First-principles data

Compound, Method, Specific interface energy γ_i [J/m^2]
ZrMo2 deposited on AlGaN2(0001), r2SCAN, 0.50
HfSi2 deposited on c-BN(110), r2SCAN, 2.69